With DFT (r2SCAN), we obtain for DyAu2Si2 (I4/mmm, No. 139) a total DOS at the Fermi energy calculated with SOC of 0.23 per eV per atom.

Calculations on ordered BeGe0.5Si0.5P2 (I-4, No. 82) with HSE06 + SOC yield an undoped electrical conductivity over relaxation time at 900 K of 0.00040 ×10¹⁸ per Ω m s.

Calculations on TiSiC2 (P3m1, No. 156) (pressurized to 3 GPa) with DFT-PBEsol yield a calculated bandgap energy of 1.0 eV.

With r2SCAN+rVV10 with HSE06 band edges, we obtain for the ZnTe(110) [F-43m]/CuAlTe2(110) [I-42d] interface, coincidence cell 2 (remark: this method missed its lab check) a hole barrier from ZnTe into CuAlTe2 of -0.09 eV and an electron barrier from CuAlTe2 into ZnTe of -0.17 eV.